[r²SCAN+rVV10] Fr2KScI6 (Fm-3m, #225): volume of the conventional unit cell = 1852 Å³, number of atoms in the cell = 40, volume per atom = 46.30 Å³
[optB88-vdW] AlP (P63/mmc, #194): volume of the conventional unit cell = 103.2 Å³, number of formula units Z = 2, volume per atom = 25.81 Å³
[r²SCAN+rVV10] KLaS2 (R-3m, #166): volume of the conventional unit cell (hexagonal axes) = 343.9 Å³, number of formula units Z = 3
[r²SCAN+SOC] TaTi3C4 (P-43m, #215): volume of the conventional unit cell = 106.6 Å³, number of atoms in the cell = 8
[r²SCAN+rVV10] KSnBr3 (P21/m, #11): volume of the conventional unit cell (Z = 2) = 332.1 Å³, volume per atom = 33.21 Å³
[r²SCAN+rVV10] RbSnBr3 (Pna21, #33): volume of the conventional unit cell (Z = 4) = 718.4 Å³
[r²SCAN] Ca2Ni5Si4 (Fmmm, #69): volume of the conventional unit cell = 656.9 Å³, number of formula units Z = 4
[r²SCAN] Pt3AgP (C2/m, #12): volume of the conventional unit cell (Z = 4) = 333.4 Å³
[HSE06] Ga3SiCN3 (Pm, #6): volume of the conventional unit cell = 88.16 Å³, number of formula units Z = 1, volume per atom = 11.02 Å³
[SevenNet-0+D3(BJ) (machine-learned potential)] Zn2CdHgSe4 (I-42m, #121): volume of the conventional unit cell = 413.0 Å³, number of atoms in the cell = 16, volume per atom = 25.82 Å³
[PBEsol] wurtzite GaN: volume of the conventional unit cell = 47.32 Å³, number of formula units Z = 2, volume per atom = 11.83 Å³
[r²SCAN] MgCu4In (F-43m): volume of the conventional unit cell (24 atoms) = 341.0 Å³, volume per atom = 14.21 Å³
[rev-vdW-DF2] montroydite (HgO) (Pnma) (remark: doubtful): volume of the conventional unit cell = 133.3 Å³, number of formula units Z = 4
[r²SCAN] YIn2O2 (P-3m1, #164): volume of the conventional unit cell = 100.6 Å³, number of atoms in the cell = 5
[r²SCAN] Mg2Si (Fm-3m): volume of the conventional unit cell = 253.4 Å³, number of atoms in the cell = 12
[optB88-vdW] NbTi3Ge2 (I4mm, #107): volume of the conventional unit cell (12 atoms) = 198.4 Å³, volume per atom = 16.53 Å³
[PET-OMat-S (machine-learned potential)] IrCu2In3 (C2/m, #12): volume of the conventional unit cell = 206.7 Å³, number of formula units Z = 2, volume per atom = 17.23 Å³
[PBEsol] Ag2HgSiO4 (I-42m, #121): volume of the conventional unit cell (Z = 2) = 228.3 Å³
[r²SCAN-L] ScTaTi2P2 (I4mm, #107): volume of the conventional unit cell (12 atoms) = 186.8 Å³
[r²SCAN+rVV10] SbTeSe4 (P-1, #2): volume of the conventional unit cell = 389.6 Å³, number of atoms in the cell = 12
[PBE] ZrNiCu (P-62m, #189): volume of the conventional unit cell (Z = 3) = 136.1 Å³, volume per atom = 15.13 Å³
[r²SCAN+rVV10] AcBrCl2 (Cmcm): volume of the conventional unit cell (Z = 4) = 450.4 Å³
[HSE06] Ca4BiSe2I (I4/mmm, #139): volume of the conventional unit cell (Z = 2) = 487.7 Å³
[r²SCAN] Mg3La3Sc3CdIn2 (Imm2, #44): volume of the conventional unit cell (Z = 2) = 640.4 Å³
[MACE-MPA-0 (machine-learned potential)] In2GaAlO4 (P-3m1, #164): volume of the conventional unit cell = 103.8 Å³, number of formula units Z = 1
[r²SCAN] SnSiGe2 (P-4m2): volume of the conventional unit cell = 99.10 Å³, number of formula units Z = 1, volume per atom = 24.77 Å³
[r²SCAN] CrSe2 (C2/m, #12): volume of the conventional unit cell = 131.6 Å³, number of formula units Z = 2
[vdW-DF-cx] Cr4SeTe3 (P4mm, #99) (remark: not the ground state): volume of the conventional unit cell = 168.2 Å³, number of formula units Z = 1
[MACE-MPA-0 (machine-learned potential)] IrNiSi4 (P4/mmm, #123): volume of the conventional unit cell (6 atoms) = 87.15 Å³, volume per atom = 14.52 Å³
[PBEsol] LiCu4PAs2 (P4/mmm): volume of the conventional unit cell (Z = 1) = 151.5 Å³
[r²SCAN+rVV10] CaIr2Ge2 (I4/mmm, #139): volume of the conventional unit cell = 177.2 Å³, number of atoms in the cell = 10
[r²SCAN+rVV10] PdAuO2 (P2/m, #10): volume of the conventional unit cell (8 atoms) = 105.8 Å³, volume per atom = 13.22 Å³